{"compound": "HfZrO4", "space_group": "P2/c", "method": "DFT (r2SCAN)", "E_f [eV atom⁻¹]": -3.73}
{"compound": "Pd2Au6Al", "system": "(100) film, about 14 Å thick (on the ordered crystal's own axes), with Cu for the outermost Au", "method": "DFT (PBEsol)", "density of states N(E) averaged over approximately EF ± 0.2 eV [states/eV per atom]": 0.334}